- Ti5TaCo6 (Cmmm): r2SCAN meta-GGA unit cell volume 324.5 Å³, number of atoms in the cell 24
- Sn8Au2Pd3Cu (Pm): r2SCAN meta-GGA cell volume V (14 atoms) 304.9 Å³
- PtCoMo2Si8 (P2/m): DFT-LDA volume of the unit cell 174.8 Å³, number of atoms in the cell 12
- BiK3Cl6 (P21/c): HSEsol conventional cell volume 624.6 Å³, number of formula units Z 2
- InAl5P2As4 (P3m1): r2SCAN meta-GGA unit cell volume (Z = 1) 274.7 Å³
- Hg3ZnS3Te (Pm): SevenNet-0 (machine-learned potential) volume of the conventional unit cell 221.5 Å³, number of formula units Z 1
- SnSi3CGe3 (R3m): MACE-MPA-0 (machine-learned potential) cell volume (hexagonal axes) 488.9 Å³, number of formula units Z 3
- Sc5Te3 (P63/mcm): r2SCAN meta-GGA cell volume V (Z = 2) 363.8 Å³
- SnScNaO4 (Pmc21): r2SCAN meta-GGA unit cell volume 333.5 Å³, number of formula units Z 4
- Pd (Fm-3m): CHGNet 0.3.0 (machine-learned potential) conventional cell volume (4 atoms) 61.78 Å³, volume per atom 15.44 Å³
- Sn4SiGeN8 (Pm): DFT (PBE) volume of the unit cell 212.6 Å³, number of atoms in the cell 14
- FeNaF3 (Cmcm): r2SCAN+U unit cell volume 234.2 Å³, number of formula units Z 4
- GaAlN2 (Pna21): r2SCAN meta-GGA cell volume V 174.4 Å³, number of formula units Z 4
- Al2Ga2N3Sb (Cmm2): r2SCAN meta-GGA unit cell volume (Z = 2) 233.0 Å³
- Tl3AsS3 (R3m): vdW-DF-cx volume of the unit cell (hexagonal axes, Z = 3) 546.9 Å³, volume per atom 26.04 Å³
- BiSb3Se4Te2 (Cm): PET-OMat-S+D3(BJ) (machine-learned potential) unit cell volume (20 atoms) 574.3 Å³, volume per atom 28.71 Å³
- VNi2Si2 (I4/mmm): DFT (PBEsol) conventional cell volume 121.3 Å³, number of atoms in the cell 10
- NiNb2B2 (P4/mbm): r2SCAN meta-GGA unit-cell volume (10 atoms) 112.4 Å³
- W2BaO6 (Cmcm): r2SCANh volume of the unit cell (Z = 4) 502.6 Å³
- NaCl-type BiSc: r2SCAN meta-GGA unit cell volume 217.5 Å³, number of formula units Z 4
- PdCrW2N (P4/mmm): r2SCAN meta-GGA unit cell volume (5 atoms) 64.45 Å³
- Al6CoNi3 (P3m1): DFT (PBEsol) unit cell volume (Z = 1) 134.3 Å³
- BiMg8 (I4/mmm): PET-OMat-S (machine-learned potential) volume of the conventional unit cell 427.7 Å³, number of formula units Z 2
- YV6Sn6 (P6/mmm): DFT (PBEsol) conventional cell volume (Z = 1) 236.9 Å³, volume per atom 18.22 Å³